First-principles data

Crystal & Space group & Functional & Result \\
\hline
FeTeS & Pmn21 & r2SCAN & mean Fe Bader volume 10.7 Å^3; mean Te Bader volume 22.5 Å^3; mean S Bader volume 18.7 Å^3 \\
C5H3ClCuNS & P21/c & r2SCAN+rVV10 & mean Cu Bader volume 13.4 Å^3; mean C Bader volume 9.8 Å^3; mean N Bader volume 12.7 Å^3; mean H Bader volume 5.6 Å^3; mean S Bader volume 21.3 Å^3; mean Cl Bader volume 28.6 Å^3 \\
tetragonal InAg4Ca3 & P4/mmm & r2SCAN & mean Ca Bader volume 14.5 Å^3; mean Ag Bader volume 29.7 Å^3; mean In Bader volume 24.8 Å^3 \\
monoclinic Ba4AsI5 & C2/m & r2SCAN+rVV10 & mean Ba Bader volume 29.9 Å^3; mean As Bader volume 49.7 Å^3; mean I Bader volume 58.5 Å^3 \\
triclinic Cu5Bi2B4O14 & P-1 & r2SCAN+U & mean Bi Bader volume 22.2 Å^3; mean Cu Bader volume 9.9 Å^3; mean B Bader volume 1.6 Å^3; mean O Bader volume 13.8 Å^3 \\
orthorhombic Ga4Ir2ScY & Amm2 & r2SCAN & mean Y Bader volume 14.5 Å^3; mean Sc Bader volume 11.6 Å^3; mean Ir Bader volume 24.4 Å^3; mean Ga Bader volume 16.2 Å^3 \\
ZnTcF6 & R-3 & r2SCAN & mean Zn Bader volume 8.4 Å^3; mean Tc Bader volume 10.4 Å^3; mean F Bader volume 14.0 Å^3 \\
Zr2Ti4Au3N3 & C2/c & r2SCAN & mean Zr Bader volume 13.5 Å^3; mean Ti Bader volume 9.4 Å^3; mean Au Bader volume 23.5 Å^3; mean N Bader volume 12.0 Å^3 \\
monoclinic Li2MnCO7P & P2_1/m & r2SCAN+U & mean Li Bader volume 3.5 Å^3; mean Mn Bader volume 8.1 Å^3; mean C Bader volume 3.4 Å^3; mean P Bader volume 2.7 Å^3; mean O Bader volume 15.7 Å^3 \\
BaYAuTe3 & C2/m & r2SCAN+rVV10 & mean Ba Bader volume 27.5 Å^3; mean Y Bader volume 16.3 Å^3; mean Au Bader volume 28.9 Å^3; mean Te Bader volume 40.9 Å^3 \\
C9H13CuN4S4 & P-1 & r2SCAN+rVV10 & mean Cu Bader volume 12.6 Å^3; mean C Bader volume 9.4 Å^3; mean N Bader volume 12.4 Å^3; mean H Bader volume 6.1 Å^3; mean S Bader volume 26.4 Å^3 \\